[r²SCAN+rVV10] monoclinic Cs₄V₂Se₇ in C2/m, No. 12: cesium 5p occupation number per atom = 6.0, normalized first moment of the occupied Cs 5p projected density of states about the VBM = -8.28 eV, vanadium 3d occupation number per atom = 3.8, normalized first moment of the occupied V 3d projected density of states about the VBM = -2.40 eV, selenium 4p occupation number per atom = 4.7, normalized first moment of the occupied Se 4p projected density of states about the VBM = -1.94 eV
[r²SCAN] cubic BaAg₅ in F4̄3m, No. 216: barium 5p occupation number per atom = 6.0, E_F-referenced center of mass of the occupied Ba 5p partial DOS = -13.88 eV, silver 4d occupation number per atom = 9.9, E_F-referenced center of mass of the occupied Ag 4d partial DOS = -4.98 eV
[r²SCAN+rVV10] C16H18FNO2 in C2: nitrogen 2p occupation number per atom = 4.0, normalized first moment of the occupied N 2p projected density of states about the VBM = -6.92 eV, fluorine 2p occupation number per atom = 5.2, normalized first moment of the occupied F 2p projected density of states about the VBM = -5.77 eV
[r²SCAN] orthorhombic Ru₅Ir₃ in Pmm2, No. 25: ruthenium 4d occupation number per atom = 7.1, E_F-referenced center of mass of the occupied Ru 4d partial DOS = -3.40 eV, iridium 5d occupation number per atom = 7.8, E_F-referenced center of mass of the occupied Ir 5d partial DOS = -4.12 eV
[r²SCAN] tetragonal RhZnGe in P4/nmm, No. 129: germanium 4p occupation number per atom = 2.6, E_F-referenced center of mass of the occupied Ge 4p partial DOS = -3.76 eV
[r²SCAN] orthorhombic CoNiGe in Pnma, No. 62: cobalt 3d occupation number per atom = 8.0, E_F-referenced center of mass of the occupied Co 3d partial DOS = -2.07 eV, nickel 3d occupation number per atom = 8.9, E_F-referenced center of mass of the occupied Ni 3d partial DOS = -2.12 eV, germanium 4s occupation number per atom = 1.4, E_F-referenced center of mass of the occupied Ge 4s partial DOS = -10.00 eV
[r²SCAN] monoclinic La₃RhGa in C2/m, No. 12: gallium 4s occupation number per atom = 1.2, E_F-referenced center of mass of the occupied Ga 4s partial DOS = -6.02 eV, gallium 4p occupation number per atom = 2.1, E_F-referenced center of mass of the occupied Ga 4p partial DOS = -1.62 eV
[r²SCAN+rVV10] trigonal Rb₃P₂Br₉ in P3̄m1, No. 164: rubidium 4p occupation number per atom = 6.0, normalized first moment of the occupied Rb 4p projected density of states about the VBM = -10.31 eV, phosphorus 3p occupation number per atom = 2.6, bromine 4p occupation number per atom = 5.4, normalized first moment of the occupied Br 4p projected density of states about the VBM = -2.47 eV
[r²SCAN+U+rVV10] triclinic TlMoHCl₆ in P1, No. 1: chlorine 3p occupation number per atom = 5.3, normalized first moment of the occupied Cl 3p projected density of states about the VBM = -2.28 eV
[r²SCAN] VW2Mo in Immm: vanadium 3d occupation number per atom = 3.8, E_F-referenced center of mass of the occupied V 3d partial DOS = -1.82 eV, tungsten 5d occupation number per atom = 5.0, E_F-referenced center of mass of the occupied W 5d partial DOS = -2.77 eV, molybdenum 4d occupation number per atom = 5.3, E_F-referenced center of mass of the occupied Mo 4d partial DOS = -2.57 eV
[r²SCAN+U] triclinic Bi₁₁Co₂O₂₀ in P1, No. 1: bismuth 6s occupation number per atom = 1.7, normalized first moment of the occupied Bi 6s projected density of states about the VBM = -8.29 eV, bismuth 6p occupation number per atom = 1.4, normalized first moment of the occupied Bi 6p projected density of states about the VBM = -3.49 eV, cobalt 3d occupation number per atom = 6.8, normalized first moment of the occupied Co 3d projected density of states about the VBM = -4.84 eV
[r²SCAN] monoclinic CsGdBeF₆ in P2₁/m, No. 11: cesium 5p occupation number per atom = 5.9, normalized first moment of the occupied Cs 5p projected density of states about the VBM = -4.06 eV, gadolinium 5d occupation number per atom = 0.9, normalized first moment of the occupied Gd 5d projected density of states about the VBM = -2.28 eV, gadolinium 4f occupation number per atom = 7.0, normalized first moment of the occupied Gd 4f projected density of states about the VBM = -0.60 eV
[r²SCAN+U] orthorhombic Gd₂MnSbO₇ in Imma, No. 74: antimony 5s occupation number per atom = 0.7, normalized first moment of the occupied Sb 5s projected density of states about the VBM = -9.30 eV, antimony 5p occupation number per atom = 1.1, normalized first moment of the occupied Sb 5p projected density of states about the VBM = -6.11 eV, oxygen 2p occupation number per atom = 5.0, normalized first moment of the occupied O 2p projected density of states about the VBM = -3.81 eV
[r²SCAN] rhombohedral Zr₅C₄N in R3̄m, No. 166: zirconium 4d occupation number per atom = 2.7, E_F-referenced center of mass of the occupied Zr 4d partial DOS = -3.69 eV, carbon 2p occupation number per atom = 3.3, E_F-referenced center of mass of the occupied C 2p partial DOS = -3.01 eV, nitrogen 2p occupation number per atom = 4.2, E_F-referenced center of mass of the occupied N 2p partial DOS = -4.59 eV
[r²SCAN] tetragonal Ru₂TiSn in P4/mmm, No. 123: ruthenium 4d occupation number per atom = 7.5, E_F-referenced center of mass of the occupied Ru 4d partial DOS = -2.98 eV, titanium 3d occupation number per atom = 2.7, E_F-referenced center of mass of the occupied Ti 3d partial DOS = -2.96 eV, tin 5s occupation number per atom = 1.2, E_F-referenced center of mass of the occupied Sn 5s partial DOS = -9.34 eV
[r²SCAN] orthorhombic MoRh₂Al₈ in Immm, No. 71: molybdenum 4d occupation number per atom = 5.8, E_F-referenced center of mass of the occupied Mo 4d partial DOS = -2.63 eV, rhodium 4d occupation number per atom = 8.5, E_F-referenced center of mass of the occupied Rh 4d partial DOS = -3.62 eV, aluminum 3p occupation number per atom = 2.1, E_F-referenced center of mass of the occupied Al 3p partial DOS = -4.40 eV
[r²SCAN+rVV10] Cs2PdI3Br in Amm2: cesium 5p occupation number per atom = 6.0, normalized first moment of the occupied Cs 5p projected density of states about the VBM = -7.33 eV, palladium 4d occupation number per atom = 9.1, normalized first moment of the occupied Pd 4d projected density of states about the VBM = -1.59 eV, iodine 5p occupation number per atom = 5.4, normalized first moment of the occupied I 5p projected density of states about the VBM = -1.42 eV
[r²SCAN] Rb3TiOF5 in I4mm: rubidium 4p occupation number per atom = 6.0, normalized first moment of the occupied Rb 4p projected density of states about the VBM = -8.29 eV, titanium 3d occupation number per atom = 1.9, normalized first moment of the occupied Ti 3d projected density of states about the VBM = -2.38 eV, oxygen 2p occupation number per atom = 4.9, normalized first moment of the occupied O 2p projected density of states about the VBM = -0.22 eV
[r²SCAN+rVV10] orthorhombic NbNiTe₅ in Cmcm, No. 63: nickel 3d occupation number per atom = 8.8, E_F-referenced center of mass of the occupied Ni 3d partial DOS = -2.37 eV, niobium 4d occupation number per atom = 4.3, E_F-referenced center of mass of the occupied Nb 4d partial DOS = -2.70 eV, tellurium 5s occupation number per atom = 1.9, E_F-referenced center of mass of the occupied Te 5s partial DOS = -11.43 eV
[r²SCAN] orthorhombic Zr₃PtAl₃ in Cmcm, No. 63: zirconium 4d occupation number per atom = 3.1, E_F-referenced center of mass of the occupied Zr 4d partial DOS = -1.62 eV, platinum 5d occupation number per atom = 8.9, E_F-referenced center of mass of the occupied Pt 5d partial DOS = -4.19 eV, aluminum 3p occupation number per atom = 2.3, E_F-referenced center of mass of the occupied Al 3p partial DOS = -2.85 eV
[r²SCAN+rVV10] Ra6Te5S in C2/m: tellurium 5s occupation number per atom = 1.9, normalized first moment of the occupied Te 5s projected density of states about the VBM = -9.17 eV, tellurium 5p occupation number per atom = 5.4, normalized first moment of the occupied Te 5p projected density of states about the VBM = -0.79 eV, sulfur 3p occupation number per atom = 5.5, normalized first moment of the occupied S 3p projected density of states about the VBM = -1.15 eV
[r²SCAN] monoclinic K₂La₂O(BO₃)₂ in P2₁/c, No. 14: potassium 3p occupation number per atom = 6.0, normalized first moment of the occupied K 3p projected density of states about the VBM = -12.16 eV, lanthanum 5d occupation number per atom = 1.1, normalized first moment of the occupied La 5d projected density of states about the VBM = -2.43 eV, lanthanum 4f occupation number per atom = 0.2, normalized first moment of the occupied La 4f projected density of states about the VBM = -1.37 eV
[r²SCAN] hexagonal Ti₄GaSiC₂ in P6̄m2, No. 187: titanium 3d occupation number per atom = 2.8, E_F-referenced center of mass of the occupied Ti 3d partial DOS = -2.50 eV, gallium 4s occupation number per atom = 1.2, E_F-referenced center of mass of the occupied Ga 4s partial DOS = -5.94 eV, gallium 4p occupation number per atom = 2.3, E_F-referenced center of mass of the occupied Ga 4p partial DOS = -2.57 eV
[r²SCAN] Dy3Sc2S7 in C2/m: dysprosium 5d occupation number per atom = 1.9, scandium 3d occupation number per atom = 1.7, sulfur 3p occupation number per atom = 4.8, E_F-referenced center of mass of the occupied S 3p partial DOS = -4.39 eV
[r²SCAN] orthorhombic La₂Cu₂Ag in Cmmm, No. 65: silver 4d occupation number per atom = 9.8, E_F-referenced center of mass of the occupied Ag 4d partial DOS = -5.02 eV
[r²SCAN] monoclinic Li₂Rh₂GeO₆ in C2/m, No. 12: oxygen 2p occupation number per atom = 5.0, normalized first moment of the occupied O 2p projected density of states about the VBM = -4.45 eV
[r²SCAN] cubic ScRhZnGa in F4̄3m, No. 216: scandium 3d occupation number per atom = 2.1, E_F-referenced center of mass of the occupied Sc 3d partial DOS = -2.22 eV, rhodium 4d occupation number per atom = 8.5, E_F-referenced center of mass of the occupied Rh 4d partial DOS = -2.37 eV, zinc 3d occupation number per atom = 9.9, E_F-referenced center of mass of the occupied Zn 3d partial DOS = -7.38 eV
[r²SCAN] tetragonal DySe₂ in P4/nmm, No. 129: dysprosium 5d occupation number per atom = 1.9, selenium 4p occupation number per atom = 4.5, E_F-referenced center of mass of the occupied Se 4p partial DOS = -3.51 eV
[r²SCAN+rVV10] triclinic C₂₀H₁₉N in P1̄, No. 2: carbon 2p occupation number per atom = 2.9, normalized first moment of the occupied C 2p projected density of states about the VBM = -4.56 eV, hydrogen 1s occupation number per atom = 0.7, normalized first moment of the occupied H 1s projected density of states about the VBM = -5.32 eV, nitrogen 2p occupation number per atom = 3.6, normalized first moment of the occupied N 2p projected density of states about the VBM = -3.21 eV
[r²SCAN] monoclinic La₈Rh₂C in C2/m, No. 12: lanthanum 5d occupation number per atom = 2.1, E_F-referenced center of mass of the occupied La 5d partial DOS = -1.42 eV, lanthanum 4f occupation number per atom = 0.1, E_F-referenced center of mass of the occupied La 4f partial DOS = -1.52 eV, rhodium 4d occupation number per atom = 8.3, E_F-referenced center of mass of the occupied Rh 4d partial DOS = -2.63 eV
[r²SCAN] orthorhombic Ca₃Au in Pnma, No. 62: gold 5d occupation number per atom = 9.9, E_F-referenced center of mass of the occupied Au 5d partial DOS = -4.87 eV
[r²SCAN] hexagonal Lu₈CoIn₃ in P6₃mc, No. 186: indium 5s occupation number per atom = 1.1, E_F-referenced center of mass of the occupied In 5s partial DOS = -5.98 eV, indium 5p occupation number per atom = 2.6, E_F-referenced center of mass of the occupied In 5p partial DOS = -1.98 eV